{"compound": "RaAsS₃", "space_group": "Cmc2₁, #36", "method": "r2SCAN+rVV10", "unit cell volume (Z = 8) [Å³]": 1087}
{"compound": "Hg-Al compound HgAl₈", "space_group": "I4/mmm, #139", "method": "PET-MAD-S 1.6 (machine-learned potential)", "cell volume [Å³]": 300.3, "number of formula units Z": 2}
{"compound": "tialite (Al₂TiO₅)", "method": "MACE-MPA-0 (machine-learned potential)", "unit-cell volume [Å³]": 335.6, "number of formula units Z": 4, "volume per atom [Å³]": 10.49}
{"compound": "Sc-Au compound ScAu₂", "space_group": "I4/mmm, #139", "method": "r2SCAN+rVV10", "cell volume [Å³]": 108.3, "number of formula units Z": 2}
{"compound": "Bi2O2Se", "space_group": "I4/mmm", "method": "BEEF-vdW", "conventional cell volume [Å³]": 195.7, "number of formula units Z": 2, "volume per atom [Å³]": 19.57}
{"compound": "Ga(OH)2F", "space_group": "C2", "method": "vdW-DF3-opt2", "unit cell volume (Z = 4) [Å³]": 200.9, "volume per atom [Å³]": 8.370}
{"compound": "gadolinium niobium platinum selenide (Gd₂NbPt₅Se)", "space_group": "P4/nmm, #129", "method": "r2SCAN", "conventional cell volume [Å³]": 344.5, "number of formula units Z": 2}
{"compound": "Cd₂GaSi₂As₅", "space_group": "C2, #5", "method": "r2SCAN", "cell volume [Å³]": 475.4, "number of atoms in the cell": 20, "volume per atom [Å³]": 23.77}
{"compound": "hafnium copper silicide (Hf₃Cu₄Si₂)", "space_group": "P-62m, #189", "method": "PBEsol", "unit cell volume (9 atoms) [Å³]": 132.5}
{"compound": "zinc-blende AlSb", "method": "MACE-MPA-0 (machine-learned potential)", "volume of the unit cell (8 atoms) [Å³]": 239.3}
{"compound": "calcium silver telluride (CaAgTe₂)", "space_group": "P4/mmm, #123", "method": "TPSS", "volume of the conventional unit cell [Å³]": 116.0, "number of formula units Z": 1}
{"compound": "B2 CoGa", "method": "WC", "unit cell volume (2 atoms) [Å³]": 23.27}
{"compound": "Ti2TaSiGe5", "space_group": "C2", "method": "r2SCAN+D3(BJ)", "cell volume [Å³]": 274.6, "number of formula units Z": 2}
{"compound": "potassium gold phosphide (K₅AuP₂)", "space_group": "R-3m, #166", "method": "MACE-MPA-0 (machine-learned potential)", "unit-cell volume (hexagonal axes) [Å³]": 722.2, "number of atoms in the cell": 24}
{"compound": "TaNbCN", "space_group": "P3m1, #156", "method": "MACE-MPA-0 (machine-learned potential)", "conventional cell volume (4 atoms) [Å³]": 44.72}
{"compound": "ScRhSi", "space_group": "Pnma", "method": "MACE-MPA-0 (machine-learned potential)", "cell volume V [Å³]": 194.3, "number of formula units Z": 4}
{"compound": "Ru-Pt compound Ru₅Pt₄", "space_group": "I4/mmm, #139", "method": "SevenNet-l3i5 (machine-learned potential)", "cell volume V (18 atoms) [Å³]": 263.3}
{"compound": "alpha-quartz SiO₂", "space_group": "P3₂21, #154", "method": "rSCAN", "unit-cell volume (Z = 3) [Å³]": 113.2}
{"compound": "BiSbO4", "space_group": "Cmmm", "method": "r2SCAN", "unit cell volume (Z = 2) [Å³]": 171.3}
{"compound": "strontium titanium niobium oxide (Sr₂TiNbO₆)", "space_group": "P4/mmm, #123", "method": "MACE-MPA-0 (machine-learned potential)", "unit cell volume (10 atoms) [Å³]": 129.9}
{"compound": "Cd5S2Se2Te", "space_group": "R3m", "method": "PET-MAD-S 1.6 (machine-learned potential)", "unit cell volume (hexagonal axes) [Å³]": 855.8, "number of atoms in the cell": 30, "volume per atom [Å³]": 28.53}
{"compound": "lead mercury tin telluride (Pb₂HgSnTe₄)", "space_group": "P4mm, #99", "method": "vdW-DF3-opt2", "unit cell volume (8 atoms) [Å³]": 258.4, "volume per atom [Å³]": 32.29}
{"compound": "Ta-Mo compound TaMo₄", "space_group": "R-3m, #166", "method": "PET-OMAD-S (machine-learned potential)", "unit cell volume (hexagonal axes) [Å³]": 243.2, "number of formula units Z": 3}
{"compound": "Ge2InSb3Se8", "space_group": "C222", "method": "PBEsol", "unit-cell volume (Z = 2) [Å³]": 699.5}